DFT results

r2SCAN+D3(BJ) gives C$_{14}$H$_{10}$N$_4$S$_4$ (space group #12) a unit-cell volume of 694.1 Å³ and a number of atoms in the cell of 64. GGA-PBE predicts that Mn$_6$AlGe (space group #123) (remark: not the ground state) has a volume of the unit cell (Z = 1) of 97.02 Å³. r²SCAN gives Ti3AgN (space group Pm-3m) a unit cell volume (Z = 1) of 70.65 Å³ and a volume per atom of 14.13 Å³. GGA-PBEsol predicts that Ti₂SSeTe₂ (space group Imm2, orthorhombic) has a unit cell volume of 288.9 Å³ and a number of formula units Z of 2. MACE-MPA-0 (machine-learned potential) gives TiMoCo (space group #156) a conventional cell volume of 42.42 Å³ and a number of atoms in the cell of 3. GGA-PBEsol gives MgTe (space group #156) a unit-cell volume of 400.6 Å³ and a number of formula units Z of 6. r²SCAN predicts that ZrMnCo4Zn2 (space group R-3m) has a unit cell volume (hexagonal axes, 24 atoms) of 309.1 Å³. SevenNet-l3i5 (machine-learned potential) predicts that A15 V$_3$Ga has a unit-cell volume (8 atoms) of 109.7 Å³. r²SCAN gives Ra$_2$AlNbO$_6$ (space group #225) a cell volume V (40 atoms) of 531.2 Å³ and a volume per atom of 13.28 Å³. r2SCAN+U predicts that KTl2MoF6 (space group Fm-3m) has a unit cell volume of 742.4 Å³ and a number of atoms in the cell of 40. PET-OMat-S (machine-learned potential) gives Mg$_3$Y$_2$Co$_2$ (space group #65) a cell volume V (Z = 2) of 303.3 Å³. MACE-MPA-0 (machine-learned potential) gives Pd2AgSb (space group P4/mmm) a conventional cell volume (Z = 1) of 70.49 Å³. PET-OMAD-S (machine-learned potential) gives ZrV3CN3 (space group Amm2) a cell volume V (Z = 2) of 151.0 Å³. PET-OMat-S (machine-learned potential) gives TlH$_3$ (space group #221) a unit-cell volume of 60.73 Å³, a number of atoms in the cell of 4 and a volume per atom of 15.18 Å³. DFT-LDA gives InGaSSe (space group #160) a cell volume V (hexagonal axes, 12 atoms) of 289.3 Å³ and a volume per atom of 24.11 Å³. HSE gives LiAgAl$_2$Te$_3$Se (space group #8) a unit cell volume of 454.8 Å³ and a number of formula units Z of 2. MACE-MPA-0 (machine-learned potential) predicts that Ca$_3$Pd (space group #62) has a unit-cell volume of 508.4 Å³, a number of formula units Z of 4 and a volume per atom of 31.78 Å³. MACE-MPA-0 (machine-learned potential) gives Ti$_4$CoNi (space group #65) a unit-cell volume of 175.0 Å³ and a number of formula units Z of 2. r²SCAN gives Sc$_2$IrNi$_2$Pt (space group #15) a cell volume of 363.3 Å³ and a number of formula units Z of 4. SevenNet-0 (machine-learned potential) predicts that Ba2ZnSeO6 (space group Fm-3m) has a unit cell volume (Z = 4) of 531.9 Å³ and a volume per atom of 13.30 Å³. DFT-LDA gives SnSi$_3$ (space group #156) a unit cell volume of 90.23 Å³ and a number of atoms in the cell of 4. GGA-PBEsol predicts that LiAgCl$_2$ (space group #123) has a volume of the unit cell of 76.14 Å³ and a number of formula units Z of 1. HSE predicts that Mg$_2$HfTiO$_6$ (space group #146) has a conventional cell volume (hexagonal axes) of 324.4 Å³ and a number of atoms in the cell of 30. PET-MAD-S 1.6 (machine-learned potential) predicts that fcc Ca (space group #225) has a conventional cell volume of 172.5 Å³ and a number of atoms in the cell of 4. SevenNet-0 (machine-learned potential) gives WAs (space group #109) a cell volume (8 atoms) of 132.8 Å³ and a volume per atom of 16.60 Å³. HSE gives In2Al3As4P (space group I-4m2) a unit cell volume of 487.4 Å³ and a number of formula units Z of 2. HSE predicts that BaSrPdMg (space group #160) has a unit cell volume (hexagonal axes, 12 atoms) of 469.0 Å³. r²SCAN gives cubic Na$_3$PS$_4$ a unit cell volume (16 atoms) of 338.9 Å³. r2SCAN+rVV10 gives As2WTe3 (space group P-3m1) a cell volume (Z = 2) of 296.7 Å³. r²SCAN gives TiPtAu (space group P4/nmm) a unit cell volume (Z = 2) of 97.14 Å³. rVV10 predicts that ThOHI (space group #166) has a volume of the unit cell (hexagonal axes) of 485.8 Å³ and a number of formula units Z of 6. CHGNet 0.3.0 (machine-learned potential) predicts that orthorhombic WP$_2$ has a unit cell volume of 180.8 Å³ and a number of atoms in the cell of 12.